Calculated properties

Formula; Symmetry; Functional; Unit cell volume (Z = 2) [Å³]
In2AlPd9; Immm; DFT-HSE06; 373.2